Computed values

At the PBE+U level, MnVO3F (Cmcm) shows a cell volume V (Z = 4) of 274.8 Å³ and a volume per atom of 11.45 Å³. At the HSE06 level, cubic diamond (carbon) shows a cell volume V (8 atoms) of 44.56 Å³. According to r2SCAN+rVV10, dysprosium magnesium sulfide (Dy4MgS7) (C2/m) has a cell volume V of 528.0 Å³ and a number of atoms in the cell of 24. At the PBEsol level, Ti3NbPd8 (C2/m) shows a cell volume V (Z = 2) of 359.7 Å³. At the r2SCAN+rVV10 level, barium titanium selenide (Cmc21) shows a cell volume V (Z = 4) of 516.2 Å³. According to r2SCAN, LaAu2ZnGa intermetallic (I-4m2) has a cell volume V (Z = 2) of 210.1 Å³. At the MACE-MPA-0 (machine-learned potential) level, Al1 B1 Ga1 P3 (Imm2) shows a cell volume V of 209.9 Å³ and a number of formula units Z of 2. According to r2SCAN, tantalum palladium germanide (TaPd2Ge3) (Cmcm) has a cell volume V (Z = 4) of 388.1 Å³. At the r2SCAN level, zirconium tantalum nitride (Zr3TaN4) (R-3m) shows a cell volume V (hexagonal axes, Z = 3) of 279.6 Å³ and a volume per atom of 11.65 Å³. At the r2SCAN level, AlFeO3 (R3c) (remark: not the ground state) shows a cell volume V (hexagonal axes, 30 atoms) of 277.9 Å³ and a volume per atom of 9.262 Å³. According to PBEsol, Cu2HfZr3 (Cm) has a cell volume V (12 atoms) of 223.6 Å³. According to r2SCAN+D4, CuHgSI (Pmc21) has a cell volume V (Z = 4) of 412.0 Å³. According to PET-OMAD-S (machine-learned potential), Cd3 Se2 Te2 Zn1 (Amm2) has a cell volume V of 472.9 Å³, a number of atoms in the cell of 16 and a volume per atom of 29.56 Å³. According to PET-MAD-S 1.6+D3(BJ) (machine-learned potential), cadmium magnesium telluride (Cd4MgTe5) (R3m) has a cell volume V (hexagonal axes) of 1026 Å³ and a number of atoms in the cell of 30. At the EAM (force field) level, Pt5PdCo6 intermetallic (Immm) shows a cell volume V of 309.7 Å³ and a number of formula units Z of 2. According to r2SCAN+rVV10, sodium thallium vanadium oxide (Na2TlVO4) (I-42m) has a cell volume V of 241.1 Å³ and a number of formula units Z of 2. According to r2SCAN, ScVPt6 (Fm-3m) has a cell volume V (Z = 4) of 488.0 Å³ and a volume per atom of 15.25 Å³. At the PBE level, smithsonite (zinc carbonate) (R-3c) shows a cell volume V (hexagonal axes, Z = 6) of 292.7 Å³. According to CHGNet 0.3.0 (machine-learned potential), lead manganese oxide (Pb2MnO4) (Fmmm) has a cell volume V (28 atoms) of 395.3 Å³. At the PBEsol level, C1 Ge1 Tl1 V1 (R3m) shows a cell volume V (hexagonal axes) of 234.8 Å³ and a number of formula units Z of 3. At the r2SCAN level, K2Be5As4 (Cmcm) shows a cell volume V of 743.2 Å³ and a number of atoms in the cell of 44. At the r2SCAN level, La4CuAl3 (P4/mmm) shows a cell volume V of 214.4 Å³, a number of atoms in the cell of 8 and a volume per atom of 26.80 Å³. At the r2SCAN level, Ag1 La1 O8 S2 (P-1) shows a cell volume V of 307.7 Å³, a number of formula units Z of 2 and a volume per atom of 12.82 Å³. According to r2SCAN+D3(BJ), Ge1 S2 Se2 Sn1 (P1) has a cell volume V of 137.4 Å³, a number of formula units Z of 1 and a volume per atom of 22.91 Å³. According to PBEsol, Ru2RhCo intermetallic (P2/m) has a cell volume V (4 atoms) of 50.60 Å³. At the PBEsol level, indium aluminum gallium nitride (In4AlGaN6) (Pm) shows a cell volume V of 166.0 Å³ and a number of atoms in the cell of 12. According to MACE-MPA-0 (machine-learned potential), niobium has a cell volume V of 36.50 Å³ and a number of atoms in the cell of 2. According to LDA, Ge1 Sn1 Te2 (P4/mmm) has a cell volume V (4 atoms) of 112.2 Å³ and a volume per atom of 28.06 Å³. At the r2SCAN level, scandium chromium telluride (ScCrTe2) (P-3m1) shows a cell volume V of 100.6 Å³ and a number of atoms in the cell of 4. At the PET-MAD-S 1.6 (machine-learned potential) level, As3 Pd4 Sb1 Sr2 (P-4m2) shows a cell volume V (10 atoms) of 207.2 Å³. At the r2SCAN level, mercury telluride (HgTe6) (C2) shows a cell volume V (14 atoms) of 491.0 Å³ and a volume per atom of 35.07 Å³. At the PET-OMat-S (machine-learned potential) level, CdPbS2 (P4/mmm) shows a cell volume V of 96.47 Å³ and a number of formula units Z of 1.